Computed values

Within r2SCAN, Ag3InHfO5 in Cmc21 is found to have a total spin moment of 0.00 μB/formula unit.
Within vdW-DF3-opt2, ThCTe in C2/m is found to have a total spin moment of 0.00 μB/formula unit.
LaCdI in R-3m was studied in r2SCAN+rVV10 (remark: the magnetic order is undecided), where its total spin moment equals 0.7 μB/formula unit.
Within LDA, Ir5CoAl6 in Cmmm is found to have a total spin moment of 0.15 μB/formula unit.
UCoAl in P-62m was studied in PBEsol (remark: doubtful), where its total spin moment equals 0.97 μB/formula unit.
Ag4Au3Ga in I4/mmm was studied in r2SCAN+rVV10, where its total spin moment equals 0.00 μB/formula unit.
Within TM, FeSi (iron monosilicide) in P6/mmm (remark: other calculations of this phase find no net moment) is found to have a total spin moment of 1.26 μB/formula unit.
Within r2SCAN+U, Cr4OF11 in P1 is found to have a total spin moment of 0.00 μB/formula unit.